Calculated properties

[r²SCAN] CsCa(CO3)2 [C2/c]: calculated bandgap energy = 0.00 eV
[r²SCAN] Nb6Mo [C2/m]: L* (CIELAB colour) = 81, CIELAB a* = 2, yellowness (b*) = -1, chroma in the CIE L*a*b* colour space = 2
[r²SCAN] Pd4AuSe8 [F-43m]: shear modulus μ = 15.6 GPa, tensile modulus = 42.9 GPa, ν = 0.38, calculated density = 7.02 g cm⁻³, K = 58.9 GPa, universal anisotropy = 1.7
[HSE] monoclinic tungsten(IV) oxide [P2_1/c]: magnetic moment per atom = 0.00 μ_B/atom
[r²SCAN] CsIn3 [I-4m2]: mean ε_∞ = 36.17
[r²SCAN] TiTaCAs [P6_3mc]: ε_1 at 633 nm = 1.3, ε_2 at 633 nm = 19
[r²SCAN] NiPdPt4 [P4/mmm]: ratio of absorption cross-section to particle volume for a small sphere suspended in water at wavelengths of 400 to 700 nm = 13 μm²/μm³, ratio of absorption cross-section to particle volume for a small sphere suspended in water at wavelengths of 700 to 1350 nm = 2.4 μm²/μm³
[r2SCAN+U+rVV10] KAgCrBr6 [P312]: electric field gradient V_zz at K = -0.72 ×10²¹ V/m², asymmetry parameter η of the K EFG tensor = 0.00, magnitude of C_Q(K) = 1.05 MHz, frequency of the uppermost K NQR line = 0.523 MHz, electric field gradient V_zz at Ag = 0.00 ×10²¹ V/m², electric field gradient V_zz at Cr = 0.02 ×10²¹ V/m²
[r2SCAN + SOC] FeGeSe [P2_1/c], free holes (remark: The undoped crystal's own electrons and holes change the coefficient by 10 μV/K or more up to 10²⁰ per cm³ at 600 K and up to 10²⁰ at 900 K, and the second set's often at heavier doping and lower temperature too. Those values, of which some even have their sign reversed, hang on the gap, and on giving electrons and holes the same relaxation time. r2SCAN usually makes a gap too narrow): 900 K Seebeck coefficient when doped to 1e+18 carriers per cubic centimeter = -144 uV/K, 900 K Seebeck coefficient when doped to 1e+19 carriers per cubic centimeter = -124 uV/K, 900 K Seebeck coefficient when doped to 1e+20 carriers per cubic centimeter = 94 uV/K, 900 K Seebeck coefficient when doped to 1e+21 carriers per cubic centimeter = 257 uV/K
[r²SCAN] Pr2InGe2 [P4/mbm]: ε_1 at 633 nm = 3.8, ε_2 at 633 nm = 26
[r2SCAN+rVV10] HgSO4·3H2O [Cc]: average electron effective mass = 0.66 m₀
[r2SCAN + SOC] Y2Co3NiGe4 [P-4m2]: orbital moment per Ni atom (M ∥ c) = 0.015 μB, m_orb(Ni) for M ∥ a = 0.006 μB